1. Mn5Ga3 (space group P4/mmm): r²SCAN magnetic polarization (J = μ_0M) from r2SCAN 0.00 T